Calculated properties

Calculations on YAgZnAl2 (I4mm) with r2SCAN yield a unit cell volume of 190.6 Å³, a number of formula units Z of 2 and a volume per atom of 19.06 Å³.
Calculations on Ni3AuCu2In2 (Amm2, #38) with PBEsol yield a cell volume V of 220.5 Å³ and a number of formula units Z of 2.
Calculations on CrTaO4 (I41md) with CHGNet 0.3.0 (machine-learned potential) yield a cell volume V of 271.6 Å³ and a number of atoms in the cell of 24.
Calculations on TiZnSb (P4/nmm) with r²SCAN+SOC yield a unit cell volume (Z = 2) of 115.9 Å³.